Simulation summary

Y$_{4}$Mg$_{5}$Ni$_{2}$ (space group P2/m); r²SCAN; elastic constant C$_{44}$ 23.1 GPa; elastic constant C$_{55}$ 18.9 GPa; elastic constant C$_{66}$ 9.2 GPa; elastic constant C$_{15}$ -5.2 GPa; elastic constant C$_{25}$ 6.2 GPa; elastic constant C$_{35}$ 6.1 GPa
HfTi$_{2}$InN (space group P4/mmm); r²SCAN; elastic constant C$_{11}$ 227 GPa; elastic constant C$_{12}$ 155 GPa; elastic constant C$_{13}$ 86.4 GPa; elastic constant C$_{33}$ 295 GPa; elastic constant C$_{44}$ 50.9 GPa; elastic constant C$_{66}$ 88.7 GPa
MoAlB MAB phase (space group Cmcm); r²SCAN; elastic constant C$_{11}$ 371 GPa; elastic constant C$_{12}$ 149 GPa; elastic constant C$_{13}$ 161 GPa; elastic constant C$_{22}$ 358 GPa; elastic constant C$_{23}$ 133 GPa; elastic constant C$_{33}$ 417 GPa
orthorhombic scandium(III) molybdate; r²SCAN; elastic constant C$_{44}$ 33.5 GPa; elastic constant C$_{55}$ 17.6 GPa; elastic constant C$_{66}$ 15.8 GPa
Zr$_{2}$Au$_{6}$Al (space group C2/m); r²SCAN; elastic constant C$_{44}$ 24.6 GPa; elastic constant C$_{55}$ 64.5 GPa; elastic constant C$_{66}$ 11.3 GPa; elastic constant C$_{15}$ -8.2 GPa; elastic constant C$_{25}$ 13.7 GPa; elastic constant C$_{35}$ 2.0 GPa
RhCu$_{3}$Al$_{4}$ (space group P4/mmm); r²SCAN; elastic constant C$_{11}$ 187 GPa; elastic constant C$_{12}$ 139 GPa; elastic constant C$_{13}$ 132 GPa; elastic constant C$_{33}$ 180 GPa; elastic constant C$_{44}$ 103 GPa; elastic constant C$_{66}$ 92.6 GPa
Pd$_{3}$PtCu$_{4}$ (space group P4/mmm); r²SCAN; elastic constant C$_{11}$ 237 GPa; elastic constant C$_{12}$ 141 GPa; elastic constant C$_{13}$ 179 GPa; elastic constant C$_{33}$ 182 GPa; elastic constant C$_{44}$ 104 GPa; elastic constant C$_{66}$ 63.8 GPa
Y$_{6}$InAs$_{2}$Te$_{3}$ (space group C2/m); r2SCAN+rVV10; elastic constant C$_{46}$ -10.3 GPa
BaZnCrF$_{7}$ (space group P2$_{1}$/c); r2SCAN+U; elastic constant C$_{11}$ 90.2 GPa; elastic constant C$_{12}$ 51.4 GPa; elastic constant C$_{13}$ 48.0 GPa; elastic constant C$_{22}$ 103 GPa; elastic constant C$_{23}$ 44.6 GPa; elastic constant C$_{33}$ 123 GPa
FeTh$_{2}$S$_{5}$ (space group C2/c); r²SCAN; elastic constant C$_{44}$ 43.4 GPa; elastic constant C$_{55}$ 52.5 GPa; elastic constant C$_{66}$ 36.8 GPa; elastic constant C$_{15}$ 2.9 GPa; elastic constant C$_{25}$ 0.0 GPa; elastic constant C$_{35}$ 2.0 GPa
Y$_{3}$P$_{2}$S (space group Immm); r²SCAN; elastic constant C$_{44}$ 50.7 GPa; elastic constant C$_{55}$ 93.3 GPa; elastic constant C$_{66}$ 51.4 GPa
SnGeAsP (space group P3m1); r2SCAN+rVV10; elastic constant C$_{11}$ 111 GPa; elastic constant C$_{12}$ 33.0 GPa; elastic constant C$_{13}$ 24.7 GPa; elastic constant C$_{33}$ 54.9 GPa; elastic constant C$_{44}$ 36.3 GPa; elastic constant C$_{14}$ 13.9 GPa
LuPdAl (space group P$\bar{6}$2m); r²SCAN; elastic constant C$_{11}$ 147 GPa; elastic constant C$_{12}$ 77.0 GPa; elastic constant C$_{13}$ 107 GPa; elastic constant C$_{33}$ 120 GPa; elastic constant C$_{44}$ 58.0 GPa
Cu$_{2}$C$_{4}$N$_{2}$H$_{4}$SI$_{2}$ (space group P$\bar{1}$); r2SCAN+rVV10; elastic constant C$_{44}$ 10.3 GPa; elastic constant C$_{55}$ 8.9 GPa; elastic constant C$_{66}$ 7.5 GPa; elastic constant C$_{14}$ -1.2 GPa; elastic constant C$_{15}$ -0.5 GPa; elastic constant C$_{16}$ -3.0 GPa
La$_{3}$MoO$_{6}$ (space group R$\bar{3}$); r2SCAN+U; elastic constant C$_{15}$ 4.5 GPa
Ag2Cl13 (space group P-1); r2SCAN+rVV10; elastic constant C$_{24}$ -1.0 GPa; elastic constant C$_{25}$ -0.2 GPa; elastic constant C$_{26}$ 2.7 GPa; elastic constant C$_{34}$ -5.7 GPa; elastic constant C$_{35}$ -0.9 GPa; elastic constant C$_{36}$ 0.7 GPa
MnPd$_{3}$Pt$_{4}$ (space group C2/m); r²SCAN; elastic constant C$_{44}$ 79.7 GPa; elastic constant C$_{55}$ 47.1 GPa; elastic constant C$_{66}$ 52.8 GPa; elastic constant C$_{15}$ 8.4 GPa; elastic constant C$_{25}$ -18.5 GPa; elastic constant C$_{35}$ 9.7 GPa
CaMg$_{2}$Ga$_{4}$ (space group C2/c); r²SCAN; elastic constant C$_{44}$ 26.3 GPa; elastic constant C$_{55}$ 35.4 GPa; elastic constant C$_{66}$ 25.3 GPa; elastic constant C$_{15}$ 4.3 GPa; elastic constant C$_{25}$ 2.1 GPa; elastic constant C$_{35}$ -1.9 GPa
C$_{11}$H$_{11}$NOS$_{2}$ (space group P$\bar{1}$); r2SCAN+rVV10; elastic constant C$_{11}$ 29.7 GPa; elastic constant C$_{12}$ 9.1 GPa; elastic constant C$_{13}$ 10.8 GPa; elastic constant C$_{22}$ 17.0 GPa; elastic constant C$_{23}$ 9.0 GPa; elastic constant C$_{33}$ 18.9 GPa
RuRhGaSi (space group F$\bar{4}$3m); r²SCAN; elastic constant C$_{11}$ 410 GPa; elastic constant C$_{12}$ 157 GPa; elastic constant C$_{44}$ 61.5 GPa
C$_{12}$H$_{18}$Cd$_{3}$N$_{12}$O$_{2}$S$_{4}$ (space group P$\bar{1}$); r2SCAN+rVV10; elastic constant C$_{45}$ 2.4 GPa; elastic constant C$_{46}$ -2.2 GPa; elastic constant C$_{56}$ 1.1 GPa
TaW$_{2}$Mo$_{3}$ (space group P4/mmm); r²SCAN; elastic constant C$_{11}$ 495 GPa; elastic constant C$_{12}$ 170 GPa; elastic constant C$_{13}$ 170 GPa; elastic constant C$_{33}$ 487 GPa; elastic constant C$_{44}$ 110 GPa; elastic constant C$_{66}$ 110 GPa
Ba4As2O (space group Cmce); r2SCAN+rVV10; elastic constant C$_{44}$ 22.5 GPa; elastic constant C$_{55}$ 31.2 GPa; elastic constant C$_{66}$ 19.7 GPa
ZnIn2Te4 (space group I-42m); r2SCAN+rVV10 and r2SCAN; elastic constant C$_{11}$ 46.1 GPa; elastic constant C$_{12}$ 25.0 GPa; elastic constant C$_{13}$ 25.5 GPa; elastic constant C$_{33}$ 47.1 GPa; elastic constant C$_{44}$ 24.4 GPa; elastic constant C$_{66}$ 24.7 GPa